When Si vacancy in Sr3Ta6Si4O26 [P-62m] is calculated with r²SCAN with HSE06 band edges, the ε(4−/3−) − E_v is 2.48 eV and the E_c − ε(4−/3−) is 2.23 eV.

When rhombohedral NbIn [R-3m, No. 166] is calculated with r²SCAN, the crystallographic density D_x is 8.271 g/cm3, the mean nearest-neighbour (NN) spacing is 2.941 Å, the cell parameter a is 5.527 Å, the cell parameter along the c axis is 14.19 Å and the average distance from In to its 6 nearest neighbors is 3.118 Å.

When orthorhombic Ba₃Pd₉Sn₂ [Immm, No. 71] is calculated with r²SCAN, the Drude plasma energy ħΩ_p is 2.94 eV, the rms electron group velocity at E_F is 4.97 ×10⁵ m/s, the ρ_0 × λ is 30.7 ×10⁻¹⁶ Ω m², the minimum plasma frequency is 1.39 eV, the max. plasma freq. is 3.88 eV and the ρ_0λ along the best axis is 19.3 ×10⁻¹⁶ Ω m².

When neutral antisite lithium on the selenium sublattice (Li_Se) in tetragonal RbLiSe [P4/nmm, No. 129] (24-site supercell, all Δμ = 0 relative to the elemental phases) is calculated with PBEsol, the formation enthalpy is 5.43 eV.

We ran r²SCAN on orthorhombic ScB₁₂C₂ [Imma, No. 74] and found that its bulk elastic modulus is 245 GPa.

We ran PBEsol on monoclinic ZnAl₂SeS₃ [Cm, No. 8] and found that its static dielectric constant is 8.6.

We ran r²SCAN on tetragonal Ta₄NbMn [P4/mmm, No. 123] and found that its tantalum 5d occupation number per atom is 4.0, its E_F-referenced center of mass of the occupied Ta 5d partial DOS is -2.00 eV, its niobium 4d occupation number per atom is 4.4, its E_F-referenced center of mass of the occupied Nb 4d partial DOS is -1.77 eV, its manganese 3d occupation number per atom is 5.9 and its E_F-referenced center of mass of the occupied Mn 3d partial DOS is -1.60 eV.

When potassium on the barium site (K_Ba) in orthorhombic ordered Ba₀.₇₅Sr₀.₂₅O [Cmmm, No. 65] (site at 0 0 0, multiplicity 2, Wyckoff letter a) is calculated with HSE06 (remark: further charges may be stable), the ε(−/0) − E_v is 0.00 eV and the E_c − ε(−/0) is 3.40 eV.

We ran r²SCAN on cubic CaLaPtAu [F-43m, No. 216] and found that its Ca–Au nearest-neighbor distance is 3.14 Å, its Ca–Pt nearest-neighbor distance is 3.14 Å and its La–Pt nearest-neighbor distance is 3.14 Å.

When tetragonal Mn₂CuAl₃ [P4/mmm, No. 123] is calculated with r²SCAN, the maximum integrated spin magnetization within an atomic sphere is 3.11 Bohr magnetons.

We ran r²SCAN on Cu2AsO4 [I41/amd] and found that its average on-site plus induced spin moment μ_s per Cu is 0.50 Bohr magnetons.

When rhombohedral HgVSeS [R3m, No. 160] is calculated with r²SCAN+rVV10, the formation enthalpy is -0.70 eV atom⁻¹.

Measurements on ZnWO4 (P2/c) find a highest zone-centre phonon of 906.9 cm⁻¹ (wolframite, 298 K, highest Raman-active mode, Ag; infrared modes not listed, Raman spectroscopy). When monoclinic zinc tungstate is calculated with PBEsol (remark: without LO-TO splitting), the highest optical phonon frequency at Γ is 880 1/cm.

We ran r²SCAN+rVV10 on monoclinic C₂H₁₂O₄S [P2₁/c, No. 14] and found that its band-gap shift per unit pressure is -14.8 meV/GPa, its calculated derivative of the band gap with respect to ln V is 0.17 eV, its calculated volume deformation potential of the minimum direct band gap is 0.15 eV and its B is 11.8 GPa.

We ran r²SCAN on tetragonal La₂PtAu₃Ga₄ [P-4m2, No. 115] and found that its (ρλ)_max (worst transport axis) is 48.8 ×10⁻¹⁶ Ω m².

We ran HSE06 on zinc germanium arsenide (110) deposited on Si₃Ge (112) [diamond structure (110)] (remark: not checked against measurements) and found that its hole barrier from ZnGeAs₂ into Si₃Ge is -0.06 eV and its electron barrier from Si₃Ge into ZnGeAs₂ is 0.15 eV.

When rhombohedral Ti₄Rh₃ [R-3, No. 148] is calculated with r²SCAN, the wavelength of the dip in reflectivity is 440 nm and the dip reflectivity R_dip is 43 %.

When a phosphorus interstitial (Pᵢ) in monoclinic GaAl₂P₃ [Cc, No. 9] is calculated with r²SCAN with HSE06 band edges, the unpaired electron count at charge +1 is 0.00, the unpaired electron count at charge 0 is 1 and the unpaired electron count at charge -1 is 0.00.

When Ti3PdPt2 [Cmmm] is calculated with r²SCAN, the density of states at the Fermi level with spin-orbit coupling is 0.67 per eV per atom.

We ran r²SCAN on hexagonal chromium nitride [P6₃/mmc, No. 194] and found that its average Cr Bader charge is 1.50 e and its average N Bader charge is -1.50 e.

When ruthenium (0001) bonded to bismuth oxide (−101) (bismite structure) is calculated with r²SCAN+rVV10, the interfacial distance is 1.96 Å.

When the (101) tetragonal FeCuSb surface [P4/nmm, No. 129] (terminated by Cu over Fe) is calculated with r²SCAN, the work function is 4.09 eV.

We ran r²SCAN on the (100) orthorhombic Ca₅AlSiSb surface [Ima2, No. 46] and found that its surface energy is 0.63 J m-2.

We ran r²SCAN on monoclinic CsBr₂F₇ [P2₁/c, No. 14] and found that its Br–F nearest-neighbor distance is 1.80 Å and its Cs–F nearest-neighbor distance is 3.05 Å.